Calculated properties

We ran r2SCAN+rVV10 on the (10-1) surface plane of ZrGe8Si3Se24 (P1) and found that its surface energy γ is 0.55 J m⁻².
When the (001) surface plane of chalcopyrite ZnGeSb2 (I-42d) is calculated with r²SCAN (remark: may be polar), the surface energy γ is 0.64 J m⁻².
We ran RPBE on the (010) surface plane of Ru5Rh7 (Cmmm) and found that its surface energy γ is 2.28 J m⁻².
We ran r2SCAN+rVV10 on the (10-10) surface plane of WC-type zirconium monosulfide and found that its surface energy γ is 1.86 J m⁻².
We ran PET-OMat-S (machine-learned potential) on the (110) surface plane of RhPt2Zn3 (P4/mmm) (10.7 Å thick layer) and found that its surface energy γ is 1.30 J m⁻².
We ran r²SCAN on the (100) surface of TiGe2O6 (C2/c) (ending in half a plane of O over Ge, half a plane of O and O) and found that its surface energy γ is 0.71 J m⁻².
We ran r²SCAN on the (010) surface of La2Y3Si4 (P21/c) (ending in LaY over Si) and found that its surface energy γ is 1.25 J m⁻².
We ran DFT-LDA on the (331) surface of NiSi2 (Fm-3m) (no spin) and found that its surface energy γ is 1.42 J m⁻².
We ran r²SCAN on the (112) surface plane of Li2HgSnTe4 (I-42m) and found that its surface energy γ is 0.33 J m⁻².
We ran GGA-PBEsol on the (130) surface plane of Nb3CAs (Cmcm) and found that its surface energy γ is 1.60 J m⁻².
When the (100) surface plane of RbF·H2O (Pnma) (Rb-terminated, with F beneath) is calculated with r²SCAN, the surface energy γ is 0.32 J m⁻².
When the (010) surface plane of HfGe (Cmcm) is calculated with r²SCAN, the surface energy γ is 1.10 J m⁻².
When the (10-2) surface plane of Ca2CoIrO6 (P2_1/c) is calculated with r²SCAN, the surface energy γ is 1.22 J m⁻².
We ran r²SCAN on the (01-15) surface plane of Nb4Ru (R-3m) and found that its surface energy γ is 2.50 J m⁻².
We ran r²SCAN on the (010) surface of LiNd2O3H (Immm) (5.5 Å film) and found that its surface energy γ is 1.27 J m⁻².
When the (210) surface plane of TiFeCoAl (F-43m) (NSP calculation) is calculated with r2SCAN+rVV10, the surface energy γ is 3.55 J m⁻².
When the (110) surface of Ti2CrCo (P4/mmm) (10.4 Å film) is calculated with MACE-MPA-0 (machine-learned potential), the surface energy γ is 2.01 J m⁻².
We ran GGA-PBEsol on the (010) surface plane of ZrTi4Ir (C2/m) (4.5 Å thick layer) and found that its surface energy γ is 1.94 J m⁻².
When the (010) surface plane of alumina (C2/c) (11.5 Å thick layer) is calculated with r²SCAN, the surface energy γ is 1.81 J m⁻². As measured, Al2O3 (phase not stated) has a mean surface energy of 0.905 J/m² (face).
When the (100) surface of Ca2Zn2Si3 (Cmcm) is calculated with r²SCAN, the surface energy γ is 0.92 J m⁻².
When the (010) surface plane of BaZn2O3 (Cmc2_1) is calculated with GGA-PBEsol, the surface energy γ is 0.65 J m⁻².
We ran r2SCAN+rVV10 on the (110) surface plane of AgInSeS (I2_12_12_1) and found that its surface energy γ is 0.51 J m⁻².
When the (100) surface of Ti2Pd3 (Cmcm) (7.0 Å film) is calculated with vdW-DF2 (remark: doubtful: it includes the strain energy of another functional's geometry), the surface energy γ is 1.06 J m⁻².
When the (001) surface plane of K2TeBr4I2 (C2/m) (19.3 Å thick layer) is calculated with vdW-DF-cx (remark: doubtful: it includes the strain energy of another functional's geometry), the surface energy γ is 0.14 J m⁻².
We ran r²SCAN on the (110) surface plane of beta-silicon triboride and found that its surface energy γ is 2.04 J m⁻².
We ran r²SCAN on the (100) surface of NaTi4S8 (F-43m) and found that its surface energy γ is 0.25 J m⁻².
We ran HSE on the (001) surface of Ni2B (Pnma) (6.2 Å film) (remark: doubtful: it includes the strain energy of another functional's geometry) and found that its surface energy γ is 2.13 J m⁻².
When the (110) surface of wolframite-type ScTaO4 (P2/c) is calculated with r²SCAN, the surface energy γ is 1.35 J m⁻².
We ran r2SCAN+rVV10 on the (11-20) surface plane of ScCd3 (P6_3/mmc) (remark: perhaps lowered by a distortion) and found that its surface energy γ is 1.13 J m⁻².
When the (001) surface plane of Tm2CoIn8 (P4/mmm) (NSP calculation) is calculated with GGA-PBEsol, the surface energy γ is 0.92 J m⁻².
When the (100) surface of Mg2HgCdTe4 (Pmn21) is calculated with r2SCAN+rVV10, the surface energy γ is 0.35 J m⁻².
We ran GGA-PBEsol on the (310) surface plane of tantalum monoxide (Pm-3m) and found that its surface energy γ is 2.16 J m⁻².